Computed values

r2SCAN+rVV10 run on tetragonal Hf₃Ge₂(100) deposited on tetragonal Ca₄As₂O(001) finished: d_min (film–substrate) = 2.67 angstrom, interface dipole potential step ΔV = 1.10 eV
r2SCAN+rVV10 run on trigonal NiTe₂(0001) deposited on wurtzite-stannite Cu₂CdSiSe₄(010) finished: d_min (film–substrate) = 2.60 angstrom, interface dipole potential step ΔV = -0.06 eV
r2SCAN+rVV10 run on B35 CoSn(10-10) deposited on tetragonal Ba₂ZnN₂(001) finished: d_min (film–substrate) = 2.10 angstrom, interface dipole potential step ΔV = 2.70 eV
r2SCAN+rVV10 run on P4/mcc TaTe4(100) on F-43m GaAs(110) finished: d_min (film–substrate) = 2.68 angstrom, interface dipole potential step ΔV = 0.39 eV
r2SCAN+rVV10 run on Pm-3m YMg(110) on P21/m Bi2In4S9(100) finished: d_min (film–substrate) = 2.42 angstrom, interface dipole potential step ΔV = -1.40 eV
r2SCAN+rVV10 run on α-Al(111) deposited on tetragonal MgSiAs₂(100), coincidence cell 4 finished: d_min (film–substrate) = 2.46 angstrom, interface dipole potential step ΔV = -0.376 eV
r2SCAN+rVV10 run on rhombohedral Ca₂AsI(10-11) deposited on grossite CaAl₄O₇(11-1) finished: d_min (film–substrate) = 2.26 angstrom
r2SCAN+rVV10 run on trigonal HfTe₂(0001) deposited on rhombohedral Bi₂GeTe₄(0001) finished: d_min (film–substrate) = 3.69 angstrom
r2SCAN+rVV10 run on face-centered cubic Pd(111) deposited on SnSe(100) (Pnma) finished: d_min (film–substrate) = 2.56 angstrom, interface dipole potential step ΔV = 1.38 eV
r2SCAN+rVV10 run on tetragonal Zr₃Te(100) deposited on tetragonal Ga₂AsP(100) [zincblende (110)] finished: d_min (film–substrate) = 2.53 angstrom, interface dipole potential step ΔV = -1.27 eV
r2SCAN+rVV10 run on face-centered cubic Ag(111) deposited on tetragonal TeO₂(101) finished: d_min (film–substrate) = 2.45 angstrom, interface dipole potential step ΔV = 0.29 eV
r2SCAN+rVV10 run on body-centered cubic Nb(100) deposited on GaSe(0001) (P6₃/mmc), coincidence cell 2 finished: d_min (film–substrate) = 2.59 angstrom, interface dipole potential step ΔV = -1.35 eV